Calculated properties

crystal & space group & method & remark & result \\
\hline
intermetallic CoAu$_3$ & #123 & DFT-PBEsol & not the ground state & conventional cell volume (4 atoms) 61.93 Å³ \\
intermetallic Pd$_3$Zn & #139 & hybrid DFT (HSE06) & - & conventional cell volume (Z = 2) 117.5 Å³; volume per atom 14.69 Å³ \\
Zn$_2$As$_2$O$_7$ & #12 & CHGNet 0.3.0 (machine-learned potential) & - & conventional cell volume 273.7 Å³; number of formula units Z 2 \\
ordered LuW$_{0.5}$Mo$_{0.5}$ & #99 & MACE-MPA-0 (machine-learned potential) & - & conventional cell volume 85.29 Å³; number of atoms in the cell 4 \\
Sc$_2$SnSiSe$_6$ & #2 & r²SCAN+rVV10 & - & conventional cell volume 507.6 Å³; number of formula units Z 2; volume per atom 25.38 Å³ \\
SnSi5Ge6 & P-4m2 & PET-OMAD-S (machine-learned potential) & - & conventional cell volume (12 atoms) 267.6 Å³ \\
intermetallic MnPd$_2$Co & #139 & DFT-PBEsol & - & conventional cell volume 106.6 Å³; number of formula units Z 2 \\
intermetallic PtCd$_2$In & #123 & mBEEF & - & conventional cell volume (Z = 1) 75.56 Å³; volume per atom 18.89 Å³ \\